Computed values

r2SCAN + spin-orbit coupling run on Sc(H2PO4)3 in R3c, holes (remark: The holes are so heavy that they may hop rather than move in bands, which the calculation assumes) finished: Seebeck coefficient (1e+18 cm⁻³ doping, 900 K) = 810 uV/K, Seebeck coefficient (1e+19 cm⁻³ doping, 900 K) = 612 uV/K, Seebeck coefficient (1e+20 cm⁻³ doping, 900 K) = 414 uV/K, Seebeck coefficient (1e+21 cm⁻³ doping, 900 K) = 216 uV/K
r2SCAN + spin-orbit coupling run on antiferroelectric KCN, n-type carriers finished: Seebeck coefficient (1e+18 cm⁻³ doping, 900 K) = -734 uV/K, Seebeck coefficient (1e+19 cm⁻³ doping, 900 K) = -536 uV/K, Seebeck coefficient (1e+20 cm⁻³ doping, 900 K) = -342 uV/K, Seebeck coefficient (1e+21 cm⁻³ doping, 900 K) = -172 uV/K
HSE06 + spin-orbit coupling run on As in Cmce, holes finished: Seebeck coefficient (1e+18 cm⁻³ doping, 900 K) = -71 uV/K, Seebeck coefficient (1e+19 cm⁻³ doping, 900 K) = 137 uV/K, Seebeck coefficient (1e+20 cm⁻³ doping, 900 K) = 182 uV/K
HSE06 + spin-orbit coupling run on GaBF4 in Pnma, electrons finished: Seebeck coefficient (1e+18 cm⁻³ doping, 900 K) = -690 uV/K, Seebeck coefficient (1e+19 cm⁻³ doping, 900 K) = -492 uV/K, Seebeck coefficient (1e+20 cm⁻³ doping, 900 K) = -298 uV/K, Seebeck coefficient (1e+21 cm⁻³ doping, 900 K) = -128 uV/K
HSE06 + spin-orbit coupling run on ordered Ga₀.₈Al₀.₂Sb in R3m, hole transport finished: Seebeck coefficient (1e+18 cm⁻³ doping, 900 K) = 458 uV/K, Seebeck coefficient (1e+19 cm⁻³ doping, 900 K) = 349 uV/K, Seebeck coefficient (1e+20 cm⁻³ doping, 900 K) = 168 uV/K
HSE06 + spin-orbit coupling run on In₂Ga₃As₃S₃ in Pmm2, hole transport finished: Seebeck coefficient (1e+18 cm⁻³ doping, 900 K) = 578 uV/K, Seebeck coefficient (1e+19 cm⁻³ doping, 900 K) = 381 uV/K, Seebeck coefficient (1e+20 cm⁻³ doping, 900 K) = 201 uV/K, Seebeck coefficient (1e+21 cm⁻³ doping, 900 K) = 107 uV/K
HSE06 + spin-orbit coupling run on RbLiCrO₄ in P31c, hole transport finished: Seebeck coefficient (1e+18 cm⁻³ doping, 900 K) = 847 uV/K, Seebeck coefficient (1e+19 cm⁻³ doping, 900 K) = 649 uV/K, Seebeck coefficient (1e+20 cm⁻³ doping, 900 K) = 450 uV/K, Seebeck coefficient (1e+21 cm⁻³ doping, 900 K) = 251 uV/K
r2SCAN + spin-orbit coupling run on AgHg2BS4 in Pmn21, electrons finished: Seebeck coefficient (1e+18 cm⁻³ doping, 900 K) = -399 uV/K, Seebeck coefficient (1e+19 cm⁻³ doping, 900 K) = -215 uV/K, Seebeck coefficient (1e+20 cm⁻³ doping, 900 K) = -80 uV/K